Calculated properties

The (001) surface of Ba2Ta2O7 in Cmcm was studied in r2SCAN (remark: with the H2O split), where its adsorption energy (E_ads) of H2O equals -2.19 eV.